Formula  Symmetry  System  Functional  Cell volume per atom [Å³ per atom]
SrBi₂TiO₆  R3  -  PBEsol  14.7
Rb₃CdH₅  I4/mcm  -  r²SCAN  21.4
CSi₃  P3m1  -  PBEsol  14.5
K₂TcBr₂Cl₄  C2/m  -  r²SCAN+rVV10  27.2
MoGaB  Cmcm  -  r²SCAN  11.6
KBa₂TaO₅  Immm  -  PBEsol  17.2
Y3GaN2  P63/mmc  -  r²SCAN  18.0
Ti₈AgPdZn₂  I4/mmm  -0.5% [001] uniaxial strain  PBEsol  15.9
Na₂ScInI₆  R3  -  r²SCAN  39.6
La₃CuAl₃Ge₂  P-62m  -  PET-MAD-S 1.6 (machine-learned potential)  22.7
colquiriite-type LiCaFeF₆  -  -  HSE06  12.5
MgZnCuInS4  I-4  -  r²SCAN+D3(BJ)-ATM  20.9